Computed values

Ta2VO6 (space group P-31m) / r²SCAN+U shifted to the HSE06 gap / refractive index n (λ → ∞): 2.24 / optical dielectric constant: 5.03 / 589 nm refractive index: 2.44 / Δn (long-wavelength limit): 0.163 / birefringence value (Δn) at λ = 589 nm: 0.186 / E_onset (direct absorption, α = 1/μm): 2.46 eV
Ti2RuSi2, film, in (100) orientation,, roughly 9 angstroms thick, using the ordered phase's crystallographic axes / PBEsol / average DOS within approximately ±0.2 eV of the Fermi level: 0.704 states/eV per atom
tetragonal CuMnIn2Se4 (space group I-42m) / r²SCAN+rVV10 (remark: metallic, and in good metals electrons carry most of the heat) / B/G ratio: 6.14 / longitudinal sound velocity: 3.34 km s⁻¹ / transverse elastic wave velocity vt: 1.22 km s⁻¹ / Debye-averaged speed of sound: 1.39 km s⁻¹ / Debye temperature θD: 139 K / κph,min: 0.37 W/mK
monoclinic LiAgTiO3 (space group C2/c) / HSE06 / enthalpy of formation: -2.00 eV per atom
interface of zinc telluride with magnesium selenide, strained to Zn0.03Cd0.97S (001) / HSE06 + SOC / conduction band discontinuity ΔEc (positive if higher in MgSe): -0.488 eV / valence band discontinuity ΔEv (positive if higher in ZnTe): 2.00 eV / computed band gap Eg of ZnTe: 2.02 eV / computed band gap Eg of MgSe: 3.53 eV
monoclinic SrCeI4 (space group C2/c) / r²SCAN+U / average Sr vibrational frequency ωav: 83 cm⁻¹ / average Ce vibrational frequency ωav: 93 cm⁻¹ / average I vibrational frequency ωav: 73 cm⁻¹
rock salt ZrN (space group Fm-3m) / optB88-vdW / cell length a: 4.595 Å [expt.: a = 4.577 Å (fcc)]
orthorhombic La4GeTe3 (space group Cmmm), aluminum substitutional on germanium (Al_Ge), 1 of 4 replaced / PBEsol / ΔE_sub: 1.88 eV
antifluorite Mg2Ge (space group Fm-3m) / py-sc-fermi, on r²SCAN's energies with HSE06's band edges / Fermi level position above the valence band edge at 700 K: 0.18 eV / log₁₀(p/cm⁻³) at 700 K: 19.0
tetragonal Sr2Au4GeSi3 (space group P-4m2) / r²SCAN / bulk modulus B: 91 GPa
Pt5TlP (space group P4/mmm) / r²SCAN / Fermi-level density of states: 0.19 per eV per atom
orthorhombic Fe2NiRuP2 (space group Pmc2_1) / r²SCAN / elastic modulus c44: 65.1 GPa / elastic modulus c55: 122 GPa / elastic modulus c66: 106 GPa
orthorhombic NiRuRh (space group Imm2) / r²SCAN / unscreened plasma frequency: 5.68 eV / r.m.s. Fermi speed: 3.98 ×10⁵ m/s / ρλ: 6.49 ×10⁻¹⁶ Ω m² / minimum plasma frequency: 5.11 eV / ωp,max: 6.34 eV / product of resistivity and electron mean free path along the most favourable axis: 5.50 ×10⁻¹⁶ Ω m²
trigonal SnMn2S6 (space group P-3m1) / rVV10 / enthalpy of formation: -0.59 eV per atom
trigonal LaPtAsO6 (space group P312) / HISS / conduction-band effective mass: 2.90 m_e
(0001) Föppl-structure Li2O2 surface, terminated by a half-occupied layer of Li over O, from the bulk band edges / r²SCAN / VBM depth below vacuum: 3.17 eV
monoclinic Sr4SbI5 (space group C2/m) / r²SCAN+rVV10 / lattice contribution to the thermal conductivity along a at 300 K (Boltzmann transport, r2SCAN functional): 0.68 W/mK / κL along b at 300 K (r2SCAN, phonon BTE): 1.25 W/mK / lattice thermal conductivity along the c axis at 300 K (BTE, r2SCAN): 0.60 W/mK / thermal-conductivity-weighted median phonon mean free path at 300 K from r2SCAN BTE calculations: 8.0 nm / κL (avg., isotopically pure, 300 K, r2SCAN-BTE): 0.83 W/mK / 4ph scattering rate Γ_4ph normalised by the total rate for heat-carrying modes at 300 K (BTE with r2SCAN force constants): 21.1 %
K3Pm2DyS6 (space group C2/m) / r²SCAN+rVV10 / hole effective mass along a: 0.67 m_e / effective mass of holes in the b direction: 0.67 m_e / hole effective mass mh* normal to the (001) plane: 3.5 m_e
rutile SnO2 (space group P4_2/mnm), niobium substitutional on tin complexed with a tin vacancy defect (Nb_Sn–Vac_Sn) / HSE06 (remark: Nb_Sn–v_Sn can rearrange into a lower defect) / metastable double acceptor level (-/2-) above Ev: 1.66 eV / metastable double acceptor level (-/2-) below Ec: 1.18 eV
triclinic C11H8Cl2N2OS (space group P-1) / r²SCAN+rVV10 / effective mass of holes at 4° to the bc-plane normal: 6.4 m_e / effective mass of holes at 4° to the b-axis: 33 m_e
monoclinic Pb3In2Br8 (space group C2/m) / HSE06 / computed bandgap energy: 2.84 eV
monoclinic La2Cu7Al3 (space group P2/m) / r²SCAN / unscreened plasma frequency: 4.36 eV / r.m.s. Fermi speed: 5.24 ×10⁵ m/s / ρλ: 14.3 ×10⁻¹⁶ Ω m² / minimum plasma frequency: 3.86 eV / ωp,max: 4.64 eV / product of resistivity and electron mean free path along the most favourable axis: 13.0 ×10⁻¹⁶ Ω m²
(0001) trigonal SrRh2O6 surface (space group P-31m), terminated by a half-occupied layer of Sr over 3 O, from the bulk band edges / HSE06 / VBM depth below vacuum: 4.23 eV
monoclinic Ba3RhIn2 (space group C2/c) / r²SCAN / average Bader charge of Ba: 1.09 e / average Bader charge of Rh: -1.35 e / average Bader charge of In: -0.95 e
monoclinic K2BaThSe4 (space group P2/m) / r²SCAN+rVV10 shifted to the HSE06 gap / computed blueshift of the absorption onset from the bandgap: 0.68 eV / E_onset (direct absorption, α = 10/μm): 3.56 eV / optical absorption coefficient for vertical transitions at a wavelength of 589 nm: 0.00 per μm / photovoltaic efficiency limit of a 0.5 μm film from direct optical transitions: 3.0 %
monoclinic SbP2O7 (space group P2_1/c) / r²SCAN / nearest-neighbour P–O distance: 1.52 Å / nearest-neighbour Sb–O distance: 2.05 Å
hexagonal Hf3Pd2Al3 (space group P-62m), uniaxial strain ∥ [1-100]: -3% / HSE12s / computed bandgap energy: 0.00 eV
monoclinic Rb3K3FeBr8 (space group C2/m) / HSE06 / computed minimum direct energy gap: 3.85 eV
hexagonal Ta8W6Mo2PtC8N7 (space group P-6m2), rich: C / PBEsol / surface formation energy of the most favourable termination of the easiest face at the C-rich extreme: 2.25 J/m² / work function Φ for the most stable facet and termination at the C-rich limit: 4.98 eV
monoclinic Li3Pr2(BO3)3 (space group P2_1/c) / r²SCAN / energy separation between the two highest valence bands: 0.00 eV
BaPbCr2O5 (space group P1) / r²SCAN+U / magnetic moment: 0.00 μB per atom
orthorhombic SbAsSe3 (space group Pnma) / r²SCAN+D3 / energy barrier for interlayer sliding: 8.47 meV/Å² / interlayer slip barrier (harder-to-shear interface if there are two): 8.47 meV/Å²